With DFT (r2SCAN), we obtain for Sc6IrPd5 [#65] an interband ε2 (0.5 eV) of 48, an interband ε2 (0.75 eV) of 24, an interband ε2 (1 eV) of 20, an interband ε2 (1.25 eV) of 11, an interband ε2 (1.5 eV) of 7.9 and an interband ε2 (2 eV) of 6.2.

Calculations on LaAu2Al5 [#71] with DFT (r2SCAN) yield an interband ε2 (3 eV) of 19 and an interband ε2 (5 eV) of 6.1.

Calculations on CaAg2Ga [#166] with DFT (r2SCAN) yield an interband ε2 (0.5 eV) of 50, an interband ε2 (0.75 eV) of 65, an interband ε2 (1 eV) of 25, an interband ε2 (1.25 eV) of 13, an interband ε2 (1.5 eV) of 7.8 and an interband ε2 (2 eV) of 4.1.

Calculations on La3MgIn12 [#123] with DFT (r2SCAN) yield an interband ε2 (3 eV) of 8.3 and an interband ε2 (5 eV) of 5.5.

Calculations on Ca2PtIn3 [#194] with DFT (r2SCAN) yield an interband ε2 (0.5 eV) of 18, an interband ε2 (0.75 eV) of 28, an interband ε2 (1 eV) of 32, an interband ε2 (1.25 eV) of 34, an interband ε2 (1.5 eV) of 33 and an interband ε2 (2 eV) of 19.

With DFT (r2SCAN), we obtain for Zn4Ga5Al2 [#12] an interband ε2 (0.5 eV) of 176, an interband ε2 (0.75 eV) of 110, an interband ε2 (1 eV) of 81, an interband ε2 (1.25 eV) of 61, an interband ε2 (1.5 eV) of 50 and an interband ε2 (2 eV) of 32.

With DFT (r2SCAN), we obtain for ordered W0.25Mo0.75 [#71] an interband ε2 (0.5 eV) of 21, an interband ε2 (0.75 eV) of 22, an interband ε2 (1 eV) of 21, an interband ε2 (1.25 eV) of 18, an interband ε2 (1.5 eV) of 21 and an interband ε2 (2 eV) of 30.

With DFT (r2SCAN), we obtain for YRhSi2 [#63] an interband ε2 (0.5 eV) of 42, an interband ε2 (0.75 eV) of 32, an interband ε2 (1 eV) of 24, an interband ε2 (1.25 eV) of 16, an interband ε2 (1.5 eV) of 13 and an interband ε2 (2 eV) of 12.

With DFT (r2SCAN), we obtain for θ-CuGa2 an interband ε2 (3 eV) of 21 and an interband ε2 (5 eV) of 6.5.

With DFT (r2SCAN), we obtain for Zr4IrPd [#124] an interband ε2 (0.5 eV) of 121, an interband ε2 (0.75 eV) of 74, an interband ε2 (1 eV) of 48, an interband ε2 (1.25 eV) of 40, an interband ε2 (1.5 eV) of 30 and an interband ε2 (2 eV) of 23.

With DFT (r2SCAN), we obtain for Ba5Mg4Ga [P4/mmm] an interband ε2 (0.5 eV) of 62, an interband ε2 (0.75 eV) of 39, an interband ε2 (1 eV) of 21, an interband ε2 (1.25 eV) of 12, an interband ε2 (1.5 eV) of 11 and an interband ε2 (2 eV) of 13.

With DFT (r2SCAN), we obtain for SnVSe2 [#187] an interband ε2 (0.5 eV) of 39, an interband ε2 (0.75 eV) of 16, an interband ε2 (1 eV) of 17, an interband ε2 (1.25 eV) of 14, an interband ε2 (1.5 eV) of 13 and an interband ε2 (2 eV) of 12.